Simulation summary

Q: What does phonons at Γ and the response to a field (r²SCAN+D4) give for MoPo2 in P6_3/mmc (temperature: 600, bands: hse06, carriers: electrons, doping: 19)?
A: The static dielectric constant ε_s (AMSET input) is 19.0 and the effective polar optical phonon energy ħω_po is 28 meV.

Task: estimate the phonons at Γ and the response to a field (r²SCAN) result for ZnInAsTe in R3m.
Answer: static dielectric constant ε_s (AMSET input) 13.3 and effective polar optical phonon energy ħω_po 25 meV